First-principles data

CoCu2Sn4 [C2/m] / DFT (r2SCAN) / average of the 8 shortest interatomic distances from the Co site 2.614 Å